DFT results

crystal; space group; case; method; result
P-4m2 Ga2AsP(100) [zincblende (110)] on I-42m Cu2CdGeSe4(001); -; -; r2SCAN+rVV10 with HSE06 band edges; "barrier height for holes going from the film to the substrate -0.46 eV; barrier height for electrons going from the substrate to the film 0.47 eV"
CuCrHfS4; Imma; at 600 K; r²SCAN; "a-axis κph within one 100 nm crystallite 2.2 W/m·K; lattice thermal conductivity along the b axis within a single 100 nm grain 2.3 W/m·K; κL along c in a single 100 nm grain 1.5 W/m·K"
rhombohedral ordered Ca2Ge0.5Si0.5; R-3m; at 300 K; r²SCAN; "κL,a 5.1 W/m·K; lattice thermal conductivity along the b axis 5.1 W/m·K; phonon thermal conductivity parallel to c 5.3 W/m·K"
tetragonal CdAg2SiTe4; I-42m; interstitial hydrogen, in the growth that favours it most; r2SCAN+rVV10 with HSE06 band edges; energy of defect formation with the Fermi level at the gap centre 1.54 eV
Cs2Sn2S3; C2/c; -; r2SCAN+rVV10; formation energy with respect to competing phases 57 meV per atom
Na2HfSeS2; C2/m; -; r²SCAN; mean atomic volume 21.9 Å^3/atom
rhombohedral TaSr3NaO6; R-3c; electrons as charge carriers; HSE06 + SOC; "thermopower at 600 K for a doping level of 1e+18 cm⁻³ -712 μV/K; thermopower at 600 K for a doping level of 1e+19 cm⁻³ -514 μV/K; thermopower at 600 K for a doping level of 1e+20 cm⁻³ -317 μV/K; thermopower at 600 K for a doping level of 1e+21 cm⁻³ -128 μV/K"
orthorhombic Al6Ga2Co; Immm; -; r²SCAN; "interband part of Im ε(ω) at a photon energy of 0.5 eV 45; interband part of Im ε(ω) at a photon energy of 0.75 eV 23; interband part of Im ε(ω) at a photon energy of 1 eV 13; interband part of Im ε(ω) at a photon energy of 1.25 eV 12; interband part of Im ε(ω) at a photon energy of 1.5 eV 11; interband part of Im ε(ω) at a photon energy of 2 eV 22"
monoclinic VYOSe2; C2/m; at 300 K; r²SCAN; "median mean free path (MFP) of heat-conducting phonons 15 nm; median group velocity of heat-carrying phonons 2.5 km s⁻¹; median relaxation time of heat-carrying phonons 6.2 ps"
BaCeBr6; Cc; -; HSE; theoretical band gap 2.44 eV
orthorhombic Al4IrCa; Pmma; -; r²SCAN; "main component Vzz of the EFG tensor at Ca -2.60 ×10²¹ V/m²; calcium electric field gradient (EFG) asymmetry parameter 0.90; Ca quadrupolar coupling constant CQ (absolute value) 2.56 MHz; highest zero-field quadrupole resonance frequency of the Ca nuclei 0.501 MHz"
HfH2Te2; C2/m; -; r2SCAN+D3(BJ); "density ρ 5.793 g/cm^3; average distance from each atom to its closest neighbor 2.026 Å; unit-cell parameter a 6.876 Å; b lattice parameter 3.972 Å; lattice angle β of the conventional cell 90.53 °; average distance from the Te site to its 3 nearest neighbors 2.880 Å"
TaS3; C2/m; -; r2SCAN+rVV10; "Ta-projected mean phonon frequency 147 cm⁻¹; S-projected mean phonon frequency 288 cm⁻¹"
Sr2MgMoO6; I4/m; -; r²SCAN; maximum polar LO phonon wavenumber 768 cm⁻¹
monoclinic AlGa2N3; Cc; substitutional phosphorus on the nitrogen site (site 2 of 3), 1 in 24; PET-OMat-S (machine-learned potential); substitution energy E_sub 2.67 eV
tetragonal RuLi6N4; P4_2/nmc; -; r2SCAN shifted to the HSE06 gap; "theoretical absorption onset relative to the band gap 0.32 eV; optical absorption edge at 10 μm⁻¹ (direct transitions only) 2.10 eV; coefficient of direct absorption for 589 nm light 11 per μm; ideal solar cell efficiency for a 0.5 μm thick absorber with direct absorption only 21.2 %"